With PET-OMAD-S (machine-learned potential), we obtain for Al3N4Y (Pm-3m, no. 221) a unit cell volume of 82.28 Å³ and a number of formula units Z of 1.

Calculations on C10H6AgNO2 (C2/c, no. 15) with r2SCAN+rVV10 yield a cell volume V of 1597 Å³ and a number of atoms in the cell of 160.

With PBE+U, we obtain for Gd2Co3Ga9 (Cmcm) a conventional cell volume of 901.6 Å³, a number of formula units Z of 4 and a volume per atom of 16.10 Å³.

Calculations on MoNbS4 (Pmmn) with HSE06+D3(BJ) yield a volume of the unit cell (12 atoms) of 208.8 Å³.

With r2SCAN+D4, we obtain for 3R-S2W a volume of the unit cell (hexagonal axes) of 164.1 Å³ and a number of atoms in the cell of 9.

Calculations on InO8Sb2Sc (C2/c, no. 15) with DFT (r2SCAN) yield a unit cell volume (48 atoms) of 570.2 Å³ and a volume per atom of 11.88 Å³.

Calculations on B2GeHf4Zn (P-6m2, no. 187) with hybrid DFT (HSE06) yield a cell volume of 140.2 Å³, a number of atoms in the cell of 8 and a volume per atom of 17.53 Å³.

Calculations on BaMn2O7Sr2 (I4/mmm, no. 139) with PBE+U yield a conventional cell volume (Z = 2) of 317.3 Å³.